monoclinic arsenic triselenide [P2₁/c], ε_[001] = -3%, uniaxial
functional: HSE06+D3(BJ)
remark: without LO-TO splitting
highest optical phonon frequency at Γ: 296 cm-1

Ca4LaO(BO3)3 [Cm], Ca vacancy, site 4b at 0.13 0.32 0.34, in the growth that favours it most
functional: r2SCAN with HSE06 band edges
remark: further charges may be stable
defect formation energy at the valence band maximum (q = +2): 4.44 eV
defect formation energy at the valence band maximum (q = -1): 4.54 eV
defect formation energy at the valence band maximum (q = -2): 6.62 eV